Task: estimate the r2SCAN result for Al2ZnGeN4 (space group I-42m, No. 121).
Answer: Frohlich mass (hole) 1.4 m_e and Frohlich mass (electron) 0.28 m_e

Task: estimate the r2SCAN result for α-tellurium(IV) oxide (space group P4_12_12, No. 92).
Answer: Frohlich mass (hole) 2.4 m_e and Frohlich mass (electron) 1.1 m_e

Q: What does r2SCAN give for the strontium titanium oxide Sr6TiO8 (space group Fm-3m, No. 225)?
A: The Frohlich mass (hole) is 1.8 m_e and the Frohlich mass (electron) is 1.2 m_e.

Task: estimate the r2SCAN result for magnesium tetraboride (MgB4) (space group Pnma, No. 62).
Answer: Frohlich mass (hole) 0.33 m_e and Frohlich mass (electron) 0.69 m_e

Q: What does r2SCAN give for α-PbO2-type magnesium difluoride?
A: The Frohlich mass (hole) is 10 m_e and the Frohlich mass (electron) is 0.53 m_e.